Task: estimate the DFT (r2SCAN) result for CrPt$_6$V (P$\bar{6}$m2, #187).
Answer: distance to the convex hull 67 meV/atom, cohesive energy per atom 5.66 eV atom⁻¹, electronic density of states at the Fermi level N(E$_F$) 1.30 per eV per atom, Sommerfeld constant without mass enhancement 24.56 mJ/(mol K²), ρ$_{calc}$ 17.82 g/cm^3 and SOC-corrected formation energy -0.368 eV atom⁻¹

Task: estimate the DFT (r2SCAN) result for Au$_2$PdTi$_2$ (Cmcm, #63).
Answer: distance to the convex hull 67 meV/atom, cohesive energy per atom 4.57 eV atom⁻¹, electronic density of states at the Fermi level N(E$_F$) 0.55 per eV per atom, Sommerfeld constant without mass enhancement 6.50 mJ/(mol K²), ρ$_{calc}$ 12.05 g/cm^3 and SOC-corrected formation energy -0.521 eV atom⁻¹